Computed values

an estimate of the branch point (r2SCAN) gives PbGe15O32 (Cmmm) an E_CNL − E_V of 2.69 eV.